Within DFT (PBEsol), tetragonal copper nitroprusside (FeCuC5N6O) (remark: other calculations of this phase find no net moment) is found to have a net magnetic moment of 1.00 μB/formula unit. Cd1 Cr1 Te2 [R3m, no. 160] was studied in BLYP (remark: another spin order may be lower), where its net magnetic moment equals 4.0 μB/formula unit. MnB2 [P63/mmc] was studied in r2SCAN meta-GGA (remark: other calculations of this phase find no net moment), where its net magnetic moment equals 1.86 μB/formula unit. Cl3 O1 W1 [P-1, no. 2] was studied in r2SCAN+rVV10, where its net magnetic moment equals 0.00 μB/formula unit. Within r2SCAN+rVV10, Mn1 Ni1 O3 [P2_12_12_1, no. 19] is found to have a net magnetic moment of 0.00 μB/formula unit. Within r2SCAN meta-GGA, ThCr2Si2-type LaCo2Si2 is found to have a net magnetic moment of 0.00 μB/formula unit. Ce1 Hf1 O4 [P2/c, no. 13] was studied in HSE06 hybrid DFT, where its net magnetic moment equals 0.00 μB/formula unit. Within r2SCAN meta-GGA, O5 Sb2 [I-4, no. 82] is found to have a net magnetic moment of 0.00 μB/formula unit.